{"compound": "IrSi3As3", "space_group": "Cm", "method": "r²SCAN", "volume of the unit cell [Å³]": 259.6, "number of formula units Z": 2}
{"compound": "Hf1 O8 Zr3", "space_group": "R-3m, #166", "method": "GGA-PBE", "unit cell volume (hexagonal axes, 36 atoms) [Å³]": 397.6, "volume per atom [Å³]": 11.04}
{"compound": "Ge1 O4 Zr1", "space_group": "Cmmm, #65", "method": "SevenNet-0 (machine-learned potential)", "unit-cell volume [Å³]": 138.0, "number of atoms in the cell": 12}
{"compound": "theta-Al2Cu", "space_group": "I4/mcm", "method": "GGA-PBEsol", "conventional cell volume (12 atoms) [Å³]": 173.1, "volume per atom [Å³]": 14.43}